First-principles data

With r²SCAN+rVV10, we obtain for Be2TeSe (P-4m2) a unit cell volume (4 atoms) of 78.72 Å³.
With PBE+D3, we obtain for Ba2HgGa2O6 (R-3m) a unit cell volume (hexagonal axes, Z = 3) of 588.4 Å³.
With r²SCAN, we obtain for La4RhIn12 (Im-3m) a unit cell volume of 877.2 Å³ and a number of atoms in the cell of 34.
With HISS, we obtain for LuCoIrGe2 (I-4m2) a unit cell volume (Z = 2) of 160.4 Å³.
With r²SCAN+rVV10, we obtain for YTeBr (Pmmn) a unit cell volume (Z = 2) of 207.9 Å³.
With r²SCAN+U, we obtain for GaCrO3 (R32) a unit cell volume (hexagonal axes, 30 atoms) of 291.0 Å³ and a volume per atom of 9.700 Å³.
With WC, we obtain for Na2O (Pn-3m) a unit cell volume (Z = 2) of 124.9 Å³ and a volume per atom of 20.81 Å³.
With r²SCAN, we obtain for In4BP3Sb2 (Cm) a unit cell volume (20 atoms) of 513.5 Å³.
With r²SCAN+rVV10, we obtain for Rb3TbY2Te6 (C2/m) a unit cell volume (Z = 2) of 883.7 Å³.
Calculations on filled skutterudite PrFe4P12 with MS2 yield a unit cell volume of 471.2 Å³ and a number of atoms in the cell of 34.
With r²SCAN+rVV10, we obtain for NaCaP (F-43m) a unit cell volume (Z = 4) of 305.8 Å³ and a volume per atom of 25.48 Å³.
With EAM (force field), we obtain for Pt3Ag7 (Amm2) a unit cell volume of 318.7 Å³ and a number of atoms in the cell of 20.
With r²SCAN+rVV10, we obtain for thallium(I) tetrafluoroborate (TlBF4) (Pnma) a unit cell volume (Z = 4) of 353.8 Å³ and a volume per atom of 14.74 Å³.
Calculations on Ga5P2Sb3 (Imm2) with GGA-PBEsol yield a unit cell volume of 496.3 Å³, a number of formula units Z of 2 and a volume per atom of 24.81 Å³.
Calculations on BVS4 (I-4) with GGA-PBEsol yield a unit cell volume (12 atoms) of 232.4 Å³.
With r²SCAN, we obtain for rock-salt barium sulphide (Fm-3m) a unit cell volume of 268.2 Å³ and a number of atoms in the cell of 8.
With r²SCAN, we obtain for Lu6In2O (Fm-3m) a unit cell volume of 833.4 Å³ and a number of atoms in the cell of 36.
With GGA-PBEsol, we obtain for MgCoF4 (Cmmm) a unit cell volume (Z = 2) of 134.2 Å³.
With PBE+D3(BJ), we obtain for Ta2Se5 (Pmmn) a unit cell volume of 436.0 Å³ and a number of atoms in the cell of 14.
Calculations on In8As7Sb (P-4m2) with GFN1-xTB (tight binding) yield a unit cell volume of 462.3 Å³ and a number of formula units Z of 1.
Calculations on Mg2Hf4Zr (Cmmm) with r²SCAN yield a unit cell volume of 323.7 Å³, a number of atoms in the cell of 14 and a volume per atom of 23.12 Å³.
Calculations on SrIrH7 (P212121) with r²SCAN yield a unit cell volume of 348.1 Å³ and a number of formula units Z of 4.
With MS2, we obtain for beta-NaFeO2-type zinc germanium nitride a unit cell volume (16 atoms) of 181.1 Å³.
Calculations on Bi2TiWO8 (C2) with PET-OMat-S+D3(BJ) (machine-learned potential) yield a unit cell volume (Z = 2) of 310.7 Å³.
With GGA-PBE, we obtain for RuCo (P-3m1) a unit cell volume (4 atoms) of 49.97 Å³.
Calculations on Cs2KMoBrCl5 (I4mm) with MACE-MPA-0+D3(BJ) (machine-learned potential) yield a unit cell volume of 652.7 Å³ and a number of atoms in the cell of 20.
With SevenNet-l3i5 (machine-learned potential), we obtain for InAlNSb (P3m1) a unit cell volume (4 atoms) of 89.90 Å³ and a volume per atom of 22.47 Å³.
Calculations on Nd2(C3H2O6)3·6H2O (R32) with r²SCAN+rVV10 yield a unit cell volume (hexagonal axes, Z = 3) of 1676 Å³.
Calculations on L12 PtNi3 (Pm-3m) with PET-OMat-S (machine-learned potential) yield a unit cell volume of 48.44 Å³, a number of formula units Z of 1 and a volume per atom of 12.11 Å³.
With r²SCAN+rVV10, we obtain for potassium hexabromopalladate(IV) (K2PdBr6) (R-3) a unit cell volume (hexagonal axes, 27 atoms) of 790.0 Å³.
With MS2, we obtain for CsKCdS2 (P3m1) a unit cell volume (5 atoms) of 162.5 Å³.
Calculations on Y4SbO4Cl (C2/m) with GGA-PBE yield a unit cell volume of 381.5 Å³ and a number of formula units Z of 2.